Calculations on layered perovskite strontium pyroniobate [Cmc21, no. 36] with r2SCAN meta-GGA (remark: signs depend on the cell's orientation) yield an e15 coefficient of -1.51 C/m², an e24 coefficient of 0.85 C/m², an e31 coefficient of 0.90 C/m², an e32 coefficient of 0.25 C/m² and an e33 coefficient of -2.90 C/m².